Calculated properties

WRuCu (I4mm), -1% biaxial strain in the (110) plane by r²SCAN → strain normal to the (110) plane 0.640 %